Crystal & Space group & Theory & Result \\
\hline
Co2FeSi & Fm-3m & OFR2 & unit cell volume (Z = 4) 172.8 Å³ \\
Cs2FI & No. 166 & SevenNet-0 (machine-learned potential) & unit cell volume (hexagonal axes, 12 atoms) 505.6 Å³; volume per atom 42.13 Å³ \\
CaAg3B & No. 187 & r2SCAN+SOC & unit cell volume 92.24 Å³; number of formula units Z 1 \\
AlAs & - & r2SCAN & unit cell volume 183.1 Å³; number of atoms in the cell 8 \\